DFT results

With r2SCAN, we obtain for MoVZr (Imma) a calculated band gap E$_g$ of 0.0 eV.
Calculations on Tilden's reagent (NOCl) (Pnma) (at 4 GPa) with r²SCAN+D3(BJ) yield a mean atomic volume of 15 Å³ per atom.
Calculations on SnFeCu$_6$S$_8$ (F-43m) with r2SCAN yield a compression modulus of 83 GPa.
Calculations on CoMnB$_2$ (Pmn2$_1$) with r2SCAN (remark: metallic, and in good metals electrons carry most of the heat) yield a B/G of 1.61, a longitudinal sound velocity of 8.22 km s⁻¹, a shear sound velocity of 4.79 km s⁻¹, an average speed of sound of 5.32 km s⁻¹, a Debye temperature T$_D$ of 791 K and a minimum lattice thermal conductivity of 2.5 W/(m K).
With r²SCAN + spin-orbit coupling, we obtain for Nb2Mn5AlB2 (P4/mbm) a spin magnetization of 0.74 T.
Calculations on a F interstitial ($\mathrm{F_{i}}$) in BeZn$_3$S$_4$ (R3m) with r²SCAN, against HSE06's band edges yield an acceptor charge transition level referenced to the VBM of 1.16 eV and an ionization energy of the deepest defect level, measured from the nearer band edge of 1.16 eV.
With r2SCAN, we obtain for ordered Cu$_3$Sn$_{0.5}$Ge$_{0.5}$ (Pmm2) a ρλ product along the least favorable axis of 11.4 ×10⁻¹⁶ Ω m².
Calculations on the neutral Ga vacancy ($\mathrm{V_{Ga}}$) in Ga$_2$Ca$_2$O$_5$ (Ima2) (site 4b at 0.25 0.57 0.04, Ga-rich) with r2SCAN yield a formation energy of the unrelaxed defect of 9.97 eV and a total magnetic moment change ΔM of 1 μB.
Calculations on GaCu$_2$CaGe (Imm2) with r2SCAN yield a L* (CIELAB colour) of 75, an a* coordinate in CIELAB color space of 0.00, a b* of -4 and a C*$_{ab}$ of 4.
Calculations on Al$_3$Pt$_4$La$_2$ (Cmce) with r2SCAN yield an optical absorption per unit volume of a small spherical particle in water between 400 and 700 nm of 17 μm²/μm³ and an optical absorption per unit volume of a small spherical particle in water between 700 and 1350 nm of 5.5 μm²/μm³.
With r2SCAN, we obtain for the 193Ir nuclear gamma resonance (NGR) spectrum of Ga$_3$IrBa (Pm-3m) an Ir isomer shift relative to Ir metal of 0.05 mm/s and an Ir Mössbauer ΔE$_Q$ of 0.00 mm/s.
With r²SCAN+rVV10, we obtain for GaSc$_4$Te$_3$ (P2/c) a density of 5.39 g/cm³, an energy relative to competing phases of 27 meV atom⁻¹, an atomization energy per atom of 4.61 eV atom⁻¹ and a density of states at the Fermi level of 0.36 per eV per atom.
Calculations on chalcopyrite CdSnP2 (I-42d) (at 300 K) with r²SCAN+rVV10 yield a heat-carrier mean free path (median) of 320 nm, a median group velocity v$_g$ of the heat carriers of 2.4 km s⁻¹ and a thermal-conductivity-weighted median phonon lifetime of 130 ps.
Calculations on BaMgZn2Al (I4mm) with r2SCAN yield an unscreened Drude plasma energy of 4.78 eV, a smallest principal Drude plasma energy ħω_p of 4.46 eV, a lowest volume plasmon energy E$_p$ of 10.51 eV, a plasmonic figure of merit −ε′/ε″ at 633 nm of 0.75, a percentage of solar radiation absorbed by an opaque slab of 35 % and a luminous transmittance of a 10 nm thick film of 33 %.
Calculations on ordered Zr$_{0.75}$Ti$_{0.25}$Bi (P3m1) with r2SCAN yield a compression modulus of 86 GPa.
Calculations on the (210) face of RhCoAs (Pnma) (top layer As, then Rh) with r2SCAN yield a Δz of surface As (positive away from the slab center) of -0.01 Å.
Calculations on Cd$_2$PdK$_2$Cl$_8$ (C2/m) with HSE06 yield a density of 3.294 g/cm³, a length of lattice vector b of 6.746 Å, a lattice parameter c of 9.207 Å, a conventional-cell β of 106.2 degrees and a mean interatomic distance between cadmium and its 2 nearest neighbouring atoms of 2.463 Å.
With r2SCAN, we obtain for SrFe2OS2 (Pmmn) a square root of the per-axis mean-square displacement (MSD) of Sr at 0 K of 0.044 Å, a square root of the per-axis mean-square displacement (MSD) of Fe at 0 K of 0.047 Å, a square root of the per-axis mean-square displacement (MSD) of O at 0 K of 0.060 Å and a square root of the per-axis mean-square displacement (MSD) of S at 0 K of 0.052 Å.
With r²SCAN+rVV10 and r²SCAN, we obtain for Ba$_2$TeSe$_2$ (I4/mmm) a dimensionless Fröhlich coupling strength for electrons of 1.76, an electron polaron stabilization energy of 36 meV, a polaron mass for electrons of 0.58 m_e, a hole Fröhlich coupling constant of 2.12, an E$_b$ (hole polaron) of 45 meV and a hole polaron effective mass of 1.1 m_e.
With r²SCAN+rVV10, we obtain for SnMnBaSe$_4$ (Fdd2) a Θ$_{CW}$ of -44 K.
Calculations on the (130) surface of Li2NiO2 (Cmc21) with r²SCAN+U yield a VBM depth below vacuum of 4.0 eV.
With PBEsol, we obtain for K$_4$SiGeP$_4$ (I222) (remark: without LO-TO splitting) an ω$_{max}$(Γ) of 445 cm^-1.
Calculations on Mg2PtCu3 (R-3m) with r2SCAN yield a compression modulus of 124 GPa.
Calculations on Ni$_4$MnEr (F-43m) with r2SCAN yield a 450 nm reflectance of 54 %, a 550 nm reflectance of 65 %, a 633 nm reflectance of 68 % and a 650 nm reflectance of 68 %.
With HSE06, we obtain for Cu$_3$BiSe$_4$ (I-42m) a ΔH$_f$ of -0.2 eV atom⁻¹.
With r²SCAN+rVV10 and r²SCAN, we obtain for TeS (P1) a highest thickness-shear piezoelectric coupling K² of 47.1 %, a max. e31,f (clamped film) of 1.13 C/m² and a highest piezoelectric harvester figure of merit of 7.7 GPa.
Calculations on a-ZnWGaO$_x$ (Zn:W:Ga = 65:20:15) with r²SCAN+rVV10 (remark: a learned potential made the glass) yield a density of 5.812 g/cm³, a modulus of elasticity of 69.5 GPa, a mean cation coordination number of 4.42, an avg. bond length of 1.935 Å and a formation energy E$_f$ of -1.84 eV atom⁻¹.
With r²SCAN+U and PBEsol+U, we obtain for SrFeIrO6 (P312) an ε(0) of 26.
With r2SCAN, we obtain for Ga$_4$InNi (P2$_1$/m) a Ga 4s electron count per atom (filled states) of 1.1, a band center ε_4s − E$_F$ of occupied Ga states of -6.22 eV, a Ga 4p electron count per atom (filled states) of 2.0 and a band center ε_4p − E$_F$ of occupied Ga states of -4.19 eV.
With r²SCAN+U, we obtain for V$_3$Fr$_3$O$_8$ (P-3m1) a mean atomic volume of 18 Å³ per atom.
Calculations on Co$_3$Ni$_3$Te$_2$O$_{16}$ (Cm) with HSE06 yield a largest sphere-integrated Ni moment magnitude of 0.82 μB, a largest sphere-integrated O moment magnitude of 0.18 μB and a largest sphere-integrated Co moment magnitude of 0.12 μB.
With r2SCAN, we obtain for Nb$_8$Li$_{23}$O$_{32}$ (Cm) (remark: the magnetic order is undecided) a largest local moment of 0.45 μB, a magnetisation μ$_{0M}$ of 0.02 T and a magnetic energy difference ΔE = E$_{other}$ − E$_{FM}$ (lowest-energy other order) of 0.0 meV per magnetic atom.